First-principles data

compound  symmetry  functional  cell volume per atom [Å³ per atom]
SnReS2Se2  P-3m1  rev-vdW-DF2  21.6